Calculated properties

MnFe3Co2 (space group Cmmm) by MEAM (force field) -> cell volume 139.6 Å³, number of formula units Z 2
CuNb2Sb3 (space group P-4m2) by optB88-vdW -> cell volume (6 atoms) 123.3 Å³, volume per atom 20.55 Å³
tetragonal In<sub>2</sub>Mg<sub>6</sub>N (space group P4/mmm, no. 123) by LDA -> unit-cell volume 163.4 Å³, number of formula units Z 1
Ba2AgInTe4 (space group I-42m) by r2SCAN+rVV10 -> unit cell volume 526.4 Å³, number of atoms in the cell 16, volume per atom 32.90 Å³